We ran GGA-PBE on rhombohedral Zr₄S₇Se (R3m, No. 160) and found that its cell volume (hexagonal axes) is 876.3 Å³ and its number of atoms in the cell is 36.

When tetragonal CsBaSb (P4/nmm, No. 129) is calculated with PET-OMat-S+D3(BJ) (machine-learned potential), the unit cell volume is 316.9 Å³, the number of formula units Z is 2 and the volume per atom is 52.82 Å³.

We ran PET-OMat-S (machine-learned potential) on B2 TiPd (Pm3̄m, No. 221) and found that its volume of the conventional unit cell (2 atoms) is 31.98 Å³.

We ran r²SCAN on YSc5WO12 (P1) and found that its unit cell volume is 222.4 Å³ and its number of atoms in the cell is 19.

When monoclinic InAlGaAs₂P (Cm, No. 8) is calculated with r²SCAN, the cell volume V (24 atoms) is 570.7 Å³.

We ran r²SCAN+rVV10 on tetragonal AgIn₂AsS₂ (I4̄m2, No. 119) and found that its unit cell volume (Z = 2) is 306.2 Å³.

We ran HSE on orthorhombic Sr₄AuZn₃ (Pmm2, No. 25) and found that its unit cell volume (8 atoms) is 256.2 Å³ and its volume per atom is 32.03 Å³.

When Ti3W4C7 (P63/mmc) is calculated with r²SCAN, the unit cell volume is 571.2 Å³ and the number of atoms in the cell is 56.

When monoclinic ZrSiO₄ (P2, No. 3) is calculated with rigid-ion Morse (force field), the unit-cell volume (18 atoms) is 355.6 Å³.

When Ca2RuRhO6 (C2/m) is calculated with SevenNet-0 (machine-learned potential), the unit-cell volume (Z = 2) is 230.0 Å³.

When trigonal Ba₂TiVS₆ (P3̄m1, No. 164) is calculated with GGA-PBEsol, the unit cell volume (Z = 1) is 214.2 Å³.

When tetragonal SrGaSO₂ (P4/mmm, No. 123) is calculated with PET-OMat-S (machine-learned potential), the volume of the unit cell is 79.42 Å³ and the number of formula units Z is 1.